First-principles data

Within r²SCAN, the (100) facet of Pt5AgSi (P4/mmm, #123) (terminated by a half layer of Pt2Ag over Pt3Si) is found to have a specific surface energy of 1.78 J m⁻². Within r²SCAN, the (001) surface of WSi (P4/nmm) is found to have a specific surface energy of 2.51 J m⁻².